Computed values

YbNiO3 [P2_1/c, monoclinic] was studied in r2SCAN+U, where its magnetic moment equals 0.00 μB per formula unit.